DFT results

| Formula | Space group | Theory | Result |
|---|---|---|---|
| F7InTh | C2, monoclinic | HSE06 | unit cell volume 269.5 Å³; number of atoms in the cell 18; volume per atom 14.97 Å³ |
| Al5Cu2Ni3 | Cmmm, orthorhombic | PBEsol | cell volume V 243.4 Å³; number of formula units Z 2; volume per atom 12.17 Å³ |
| Ag2HgS4Si | I-42m, tetragonal | PBEsol | cell volume (16 atoms) 346.9 Å³; volume per atom 21.68 Å³ |
| Cl2CuNNa4 | Immm, orthorhombic | PET-OMat-S (machine-learned potential) | volume of the unit cell (Z = 2) 358.4 Å³ |
| Au2MnPt5 | I4/mmm, tetragonal | r²SCAN | unit cell volume (16 atoms) 251.2 Å³ |
| VCd3 | I4/mmm | r²SCAN | conventional cell volume (Z = 2) 158.8 Å³; volume per atom 19.85 Å³ |
| NbNi2 | Immm | r²SCAN | unit cell volume (6 atoms) 76.89 Å³ |
| La5Sn2 | C2/c, monoclinic | r²SCAN | unit cell volume 943.9 Å³; number of formula units Z 4 |
| Sc2N | I41/amd | PET-OMat-S (machine-learned potential) | volume of the conventional unit cell 193.7 Å³; number of atoms in the cell 12; volume per atom 16.14 Å³ |
| Ag4GeZn4 | I4/mmm, tetragonal | PBEsol | unit cell volume (Z = 2) 280.9 Å³; volume per atom 15.60 Å³ |
| LiPbRhZr | F-43m, cubic | BLYP | conventional cell volume (Z = 4) 297.1 Å³ |
| Mg3Mn2P4Zn | P3m1, trigonal | r2SCAN+rVV10 | conventional cell volume 177.3 Å³; number of atoms in the cell 10; volume per atom 17.73 Å³ |
| Nb5Te4 | I4/m, tetragonal | r2SCAN+rVV10 | conventional cell volume (Z = 2) 393.3 Å³; volume per atom 21.85 Å³ |
| HfSe2Te2Zr | P3m1, trigonal | vdW-DF3-opt2 | cell volume 166.0 Å³; number of formula units Z 1 |
| Ti9C2O4 | P-3c1 | r²SCAN | cell volume 340.5 Å³; number of atoms in the cell 30; volume per atom 11.35 Å³ |
| InIrLi2 | F-43m, cubic | PET-OMAD-S (machine-learned potential) | unit cell volume 242.2 Å³; number of formula units Z 4; volume per atom 15.14 Å³ |
| Rb2GeF2Cl4 | I4/mmm | r²SCAN | cell volume V (Z = 2) 456.9 Å³ |
| CaBe2Ge2-type Ni2P2Th | - | MACE-MPA-0 (machine-learned potential) | cell volume 152.3 Å³; number of formula units Z 2 |
| SrCaPt6Ga4 | P6/mmm | r²SCAN | volume of the unit cell (12 atoms) 216.8 Å³; volume per atom 18.07 Å³ |
| AlAs3Ga3P | Cm, monoclinic | r²SCAN | volume of the conventional unit cell (16 atoms) 354.0 Å³ |
| HfSe2 | P42/nmc | PBE | conventional cell volume (Z = 2) 143.5 Å³; volume per atom 23.92 Å³ |
| lithium rhenate(VII) | Fd-3m, cubic | r²SCAN | volume of the conventional unit cell 652.5 Å³; number of atoms in the cell 48 |
| Cs2RbSn2F7 | C2/m | r²SCAN | unit-cell volume (Z = 2) 560.4 Å³ |
| BiIr6O36Sc17 | P1, triclinic | r2SCANh | conventional cell volume (Z = 1) 709.8 Å³ |